r2SCAN+DMFT at 600 K with no U on the anions gives calcite-type VBO$_3$ (double counting: following, bands: r2scan, kelvin: 600, wavelength: 633) a R(633 nm) from DMFT of 11 %, a DMFT absorption coefficient at 633 nm of 0.8 per μm, a DMFT absorption onset (α = 5 μm⁻¹) in the insulating state of 3.9 eV and a share of incident solar energy absorbed by a 200 nm thin film in DMFT of 32 %.